{"formula": "Cu(100) on top of Y3Ge5(011)", "xc": "r2SCAN+rVV10", "ideal work of separation [J m-2]": 2.36, "shortest interatomic distance across the interface [angstrom]": 2.40, "contact potential difference V_CPD [eV]": 0.176}
{"formula": "bismuth tin oxide Bi12SnO20", "sg": "I23, No. 197", "case": "O vacancy, Wyck. 8c, x/a = 0.19, y/b = 0.19, z/c = 0.19", "xc": "r2SCAN with HSE06 band edges", "remark": "further charges may be stable", "trap level E_t − E_v (+2/0) [eV]": 2.46, "trap depth E_c − E_t (+2/0) [eV]": 1.06}